Calculations on SrCoNbO5 (space group C2/c) with r2SCAN+U yield an electrons per atom (filled shells, Co 3d) of 6.8, a band centre from the valence band top (filled shells, Co 3d) of -4.45 eV, an electrons per atom (filled shells, Nb 4d) of 2.5, a band centre from the valence band top (filled shells, Nb 4d) of -3.89 eV, an electrons per atom (filled shells, O 2p) of 5.0 and a band centre from the valence band top (filled shells, O 2p) of -2.45 eV.
Calculations on CaMgAgGe2 (space group I-4m2) with r2SCAN meta-GGA yield an electrons per atom (filled shells, Ag 4d) of 9.8, a band centre from the Fermi level (filled shells, Ag 4d) of -5.40 eV, an electrons per atom (filled shells, Ge 4s) of 1.6, a band centre from the Fermi level (filled shells, Ge 4s) of -8.89 eV, an electrons per atom (filled shells, Ge 4p) of 3.8 and a band centre from the Fermi level (filled shells, Ge 4p) of -2.80 eV.
Calculations on Au$_{2}$O$_{16}$S$_{4}$Sr (space group Fddd, orthorhombic) with r2SCAN meta-GGA yield an electrons per atom (filled shells, Au 5d) of 8.9, a band centre from the valence band top (filled shells, Au 5d) of -3.45 eV, an electrons per atom (filled shells, S 3p) of 1.2, a band centre from the valence band top (filled shells, S 3p) of -6.27 eV, an electrons per atom (filled shells, O 2p) of 4.8 and a band centre from the valence band top (filled shells, O 2p) of -3.18 eV.
Calculations on Ca2LaVN4 (space group Pmn21) with r2SCAN meta-GGA yield an electrons per atom (filled shells, N 2p) of 4.3 and a band centre from the valence band top (filled shells, N 2p) of -1.77 eV.
Calculations on FePt$_{5}$Sb (space group P4/mmm, tetragonal) with r2SCAN meta-GGA yield an electrons per atom (filled shells, Sb 5p) of 3.3 and a band centre from the Fermi level (filled shells, Sb 5p) of -4.83 eV.
Calculations on O$_{12}$Pa$_{3}$SbTl$_{4}$ (space group Im$\bar{3}$m, cubic) with r2SCAN meta-GGA yield an electrons per atom (filled shells, Pa 5f) of 1.5, a band centre from the valence band top (filled shells, Pa 5f) of -2.55 eV, an electrons per atom (filled shells, Sb 5s) of 0.8, a band centre from the valence band top (filled shells, Sb 5s) of -7.98 eV, an electrons per atom (filled shells, Sb 5p) of 1.1 and a band centre from the valence band top (filled shells, Sb 5p) of -4.68 eV.
Calculations on Ba$_{13}$Mg$_{2}$ (space group P$\bar{1}$, triclinic) with r2SCAN meta-GGA yield an electrons per atom (filled shells, Ba 5p) of 6.0 and a band centre from the Fermi level (filled shells, Ba 5p) of -14.70 eV.
Calculations on AgBaI$_{3}$ (space group C2/m, monoclinic) with r2SCAN+rVV10 yield an electrons per atom (filled shells, Ag 4d) of 9.9, a band centre from the valence band top (filled shells, Ag 4d) of -2.76 eV, an electrons per atom (filled shells, Ba 5p) of 6.0, a band centre from the valence band top (filled shells, Ba 5p) of -12.82 eV, an electrons per atom (filled shells, I 5p) of 5.6 and a band centre from the valence band top (filled shells, I 5p) of -1.83 eV.
With r2SCAN meta-GGA, we obtain for AsGeHf$_{2}$ (space group R$\bar{3}$m, rhombohedral) an electrons per atom (filled shells, As 4s) of 1.5, a band centre from the Fermi level (filled shells, As 4s) of -12.24 eV, an electrons per atom (filled shells, As 4p) of 3.8 and a band centre from the Fermi level (filled shells, As 4p) of -4.22 eV.
Calculations on Sc3Co2In3 (space group P-62m) with r2SCAN meta-GGA yield an electrons per atom (filled shells, Sc 3d) of 1.9, a band centre from the Fermi level (filled shells, Sc 3d) of -1.72 eV, an electrons per atom (filled shells, Co 3d) of 7.9, a band centre from the Fermi level (filled shells, Co 3d) of -1.92 eV, an electrons per atom (filled shells, In 5s) of 1.2 and a band centre from the Fermi level (filled shells, In 5s) of -5.94 eV.
Calculations on AcMnGeO₅ (space group #15) with r2SCAN+U yield an electrons per atom (filled shells, Mn 3d) of 4.9, a band centre from the valence band top (filled shells, Mn 3d) of -3.00 eV, an electrons per atom (filled shells, Ac 6d) of 1.0, a band centre from the valence band top (filled shells, Ac 6d) of -3.11 eV, an electrons per atom (filled shells, Ac 5f) of 0.4 and a band centre from the valence band top (filled shells, Ac 5f) of -2.64 eV.
With r2SCAN+U, we obtain for AcFeHfO$_{5}$ (space group C2/c, monoclinic) an electrons per atom (filled shells, Fe 3d) of 5.7, a band centre from the valence band top (filled shells, Fe 3d) of -4.89 eV, an electrons per atom (filled shells, Ac 6d) of 1.0, a band centre from the valence band top (filled shells, Ac 6d) of -2.57 eV, an electrons per atom (filled shells, Ac 5f) of 0.4 and a band centre from the valence band top (filled shells, Ac 5f) of -1.97 eV.
With r2SCAN meta-GGA, we obtain for FNaO$_{4}$SZn (space group C2/c, monoclinic) an electrons per atom (filled shells, Zn 3d) of 10, a band centre from the valence band top (filled shells, Zn 3d) of -3.58 eV, an electrons per atom (filled shells, S 3p) of 1.2, a band centre from the valence band top (filled shells, S 3p) of -6.14 eV, an electrons per atom (filled shells, O 2p) of 5.0 and a band centre from the valence band top (filled shells, O 2p) of -2.87 eV.
Calculations on MoSe$_{4}$Te$_{4}$W$_{3}$ (space group P3m1, trigonal) with r2SCAN+rVV10 yield an electrons per atom (filled shells, W 5d) of 5.0, a band centre from the valence band top (filled shells, W 5d) of -3.07 eV, an electrons per atom (filled shells, Mo 4d) of 5.5, a band centre from the valence band top (filled shells, Mo 4d) of -2.36 eV, an electrons per atom (filled shells, Te 5s) of 1.8 and a band centre from the valence band top (filled shells, Te 5s) of -11.39 eV.
Calculations on Al$_{5}$In (space group C2/m, monoclinic) with r2SCAN meta-GGA yield an electrons per atom (filled shells, In 5s) of 1.1, a band centre from the Fermi level (filled shells, In 5s) of -5.34 eV, an electrons per atom (filled shells, In 5p) of 2.0, a band centre from the Fermi level (filled shells, In 5p) of -4.40 eV, an electrons per atom (filled shells, Al 3p) of 2.0 and a band centre from the Fermi level (filled shells, Al 3p) of -4.40 eV.
Calculations on Ge$_{3}$I$_{5}$La$_{6}$ (space group C2/m, monoclinic) with r2SCAN+rVV10 yield an electrons per atom (filled shells, Ge 4p) of 3.1, a band centre from the Fermi level (filled shells, Ge 4p) of -1.30 eV, an electrons per atom (filled shells, I 5p) of 5.2 and a band centre from the Fermi level (filled shells, I 5p) of -4.20 eV.
Calculations on BiN$_{2}$Th$_{2}$ (space group I4/mmm, tetragonal) with r2SCAN meta-GGA yield an electrons per atom (filled shells, Bi 6s) of 1.8, a band centre from the Fermi level (filled shells, Bi 6s) of -10.27 eV, an electrons per atom (filled shells, Bi 6p) of 3.6, a band centre from the Fermi level (filled shells, Bi 6p) of -1.55 eV, an electrons per atom (filled shells, Th 6d) of 1.9 and a band centre from the Fermi level (filled shells, Th 6d) of -3.17 eV.
With r2SCAN meta-GGA, we obtain for BiCdO$_{3}$ (space group R3, rhombohedral) an electrons per atom (filled shells, O 2p) of 5.1 and a band centre from the valence band top (filled shells, O 2p) of -2.76 eV.
With r2SCAN+rVV10, we obtain for Ca$_{2}$SeTe (space group P4/mmm, tetragonal) an electrons per atom (filled shells, Te 5s) of 1.8, a band centre from the valence band top (filled shells, Te 5s) of -10.16 eV, an electrons per atom (filled shells, Te 5p) of 5.4, a band centre from the valence band top (filled shells, Te 5p) of -1.70 eV, an electrons per atom (filled shells, Se 4p) of 5.4 and a band centre from the valence band top (filled shells, Se 4p) of -1.54 eV.
With r2SCAN meta-GGA, we obtain for LaAgMo2O8 (space group P-3m1) an electrons per atom (filled shells, Ag 4d) of 9.9, a band centre from the valence band top (filled shells, Ag 4d) of -0.99 eV, an electrons per atom (filled shells, La 5d) of 1.0, a band centre from the valence band top (filled shells, La 5d) of -3.40 eV, an electrons per atom (filled shells, La 4f) of 0.2 and a band centre from the valence band top (filled shells, La 4f) of -2.35 eV.
Calculations on Cr$_{8}$FeS$_{16}$Zn$_{3}$ (space group R3m, rhombohedral) with r2SCAN meta-GGA yield an electrons per atom (filled shells, Zn 3d) of 10, a band centre from the valence band top (filled shells, Zn 3d) of -7.35 eV, an electrons per atom (filled shells, Fe 3d) of 6.4, a band centre from the valence band top (filled shells, Fe 3d) of -3.18 eV, an electrons per atom (filled shells, Cr 3d) of 4.7 and a band centre from the valence band top (filled shells, Cr 3d) of -2.75 eV.
With r2SCAN meta-GGA, we obtain for B$_{2}$LaRh$_{3}$ (space group P6/mmm, hexagonal) an electrons per atom (filled shells, B 2p) of 2.4 and a band centre from the Fermi level (filled shells, B 2p) of -4.11 eV.
Calculations on CaHf$_{8}$S$_{16}$ (space group P$\bar{3}$m1, trigonal) with r2SCAN+rVV10 yield an electrons per atom (filled shells, Hf 5d) of 2.7, an electrons per atom (filled shells, S 3p) of 4.6 and a band centre from the Fermi level (filled shells, S 3p) of -4.16 eV.
Calculations on Ba4CaMn2MoO12 (space group R3m) with r2SCAN+U yield an electrons per atom (filled shells, O 2p) of 5.1 and a band centre from the valence band top (filled shells, O 2p) of -2.28 eV.
Calculations on AlLiPd$_{3}$ (space group Cmcm, orthorhombic) with r2SCAN meta-GGA yield an electrons per atom (filled shells, Pd 4d) of 9.4, a band centre from the Fermi level (filled shells, Pd 4d) of -3.12 eV, an electrons per atom (filled shells, Al 3p) of 2.1 and a band centre from the Fermi level (filled shells, Al 3p) of -3.68 eV.
With r2SCAN meta-GGA, we obtain for CdInCrS4 (space group Imma) an electrons per atom (filled shells, Cd 4d) of 10, a band centre from the valence band top (filled shells, Cd 4d) of -7.86 eV, an electrons per atom (filled shells, In 5s) of 0.9, a band centre from the valence band top (filled shells, In 5s) of -6.07 eV, an electrons per atom (filled shells, In 5p) of 1.6 and an electrons per atom (filled shells, Cr 3d) of 4.6.
With r2SCAN+U+rVV10, we obtain for Cl$_{8}$CsHg$_{2}$Mn (space group P$\bar{1}$, triclinic) an electrons per atom (filled shells, Cl 3p) of 5.5 and a band centre from the valence band top (filled shells, Cl 3p) of -1.67 eV.
Calculations on Cr$_{2}$PaS$_{6}$Tl$_{3}$ (space group C2/m, monoclinic) with r2SCAN meta-GGA yield an electrons per atom (filled shells, Pa 5f) of 1.7, a band centre from the Fermi level (filled shells, Pa 5f) of -2.68 eV, an electrons per atom (filled shells, S 3p) of 4.5 and a band centre from the Fermi level (filled shells, S 3p) of -3.96 eV.
Calculations on CuSn$_{3}$Sr$_{2}$ (space group Fmmm, orthorhombic) with r2SCAN meta-GGA yield an electrons per atom (filled shells, Cu 3d) of 9.8, a band centre from the Fermi level (filled shells, Cu 3d) of -3.08 eV, an electrons per atom (filled shells, Sn 5s) of 1.5, a band centre from the Fermi level (filled shells, Sn 5s) of -7.63 eV, an electrons per atom (filled shells, Sn 5p) of 3.4 and a band centre from the Fermi level (filled shells, Sn 5p) of -2.34 eV.
Calculations on AlSb$_{2}$Zr (space group Amm2, orthorhombic) with r2SCAN meta-GGA yield an electrons per atom (filled shells, Zr 4d) of 3.2, a band centre from the Fermi level (filled shells, Zr 4d) of -2.17 eV, an electrons per atom (filled shells, Al 3p) of 2.0, an electrons per atom (filled shells, Sb 5s) of 1.5, a band centre from the Fermi level (filled shells, Sb 5s) of -9.35 eV and an electrons per atom (filled shells, Sb 5p) of 3.5.
With r2SCAN meta-GGA, we obtain for Ti5Zn6In (space group Immm) an electrons per atom (filled shells, Ti 3d) of 3.2, a band centre from the Fermi level (filled shells, Ti 3d) of -1.52 eV, an electrons per atom (filled shells, Zn 3d) of 9.9, a band centre from the Fermi level (filled shells, Zn 3d) of -7.43 eV, an electrons per atom (filled shells, In 5s) of 1.4 and a band centre from the Fermi level (filled shells, In 5s) of -6.51 eV.
Calculations on H$_{2}$NpO$_{6}$Y (space group P$\bar{1}$, triclinic) with r2SCAN meta-GGA yield an electrons per atom (filled shells, O 2p) of 4.6, a band centre from the valence band top (filled shells, O 2p) of -2.34 eV, an electrons per atom (filled shells, H 1s) of 0.3 and a band centre from the valence band top (filled shells, H 1s) of -5.32 eV.